At the PBEsol level, NiCu5 (P4/mmm) shows a volume of the conventional unit cell of 66.58 Å³, a number of formula units Z of 1 and a volume per atom of 11.10 Å³.